monoclinic Cr₅Se₈ (C2/m) by r2SCAN+DMFT at 600 K with a fixed double counting, paramagnetic, with an assumed rate for phonons → ρ(T = 600 K) calculated within DMFT 564 μΩ-cm, DFT+DMFT thermopower S(600 K) 51.5 uV/K
hexagonal Ti₂Ni₁₂P₇ (P-6) by DFT-r2SCAN → absorption cross section per unit volume of a small sphere in water from 400 to 700 nm 15 μm²/μm³, absorption cross section per unit volume of a small sphere in water from 700 to 1350 nm 5.5 μm²/μm³